With HSE06 with independent particles, we obtain for rhombohedral BiRuF₆ (space group R3̄, No. 148) an electronic dielectric constant ε∞ (HSE06, IPA) of 2.88 and a HSE06 absorption coefficient at 193 nm of 25.92 per μm.

Calculations on tetragonal Sr₂AmTiO₆ (space group P4/mmm, No. 123) with HSE06 with independent particles yield an electronic dielectric constant ε∞ (HSE06, IPA) of 4.38 and a HSE06 absorption coefficient at 193 nm of 62.16 per μm.